Simulation summary

[HSE06 + spin-orbit coupling] SeS in C2, p-type carriers: Seebeck coefficient α for a doping density of 1e+18/cm³ at 600 K = 656 uV/K, Seebeck coefficient α for a doping density of 1e+19/cm³ at 600 K = 459 uV/K, Seebeck coefficient α for a doping density of 1e+20/cm³ at 600 K = 266 uV/K, Seebeck coefficient α for a doping density of 1e+21/cm³ at 600 K = 112 uV/K